- K₂AgAuS₂ (C2/m), (010)-oriented surface, t_film = 9.5 Å: r2SCAN surface IP 4.61 eV
- CsSi(P₂O₇)F (P2₁), (101̄)-oriented surface, terminated by F over Si, O and CsO₂, from the bulk band edges: HSE06 surface IP 8.40 eV
- TiVO₄ (Cm), (010)-oriented surface, terminated by TiVO₄ over TiVO₄, from the bulk band edges: r²SCAN+U surface IP 5.76 eV
- BaSn3O4 (P-62c), (21-30) surface, ending in Sn over Sn, 2 O (out of Sn2O2), BaO (out of BaSnO), BaO, Sn, Sn, SnO2 (out of Sn2O2) and 2 O, from the bulk band edges: HSE06 surface IP 5.11 eV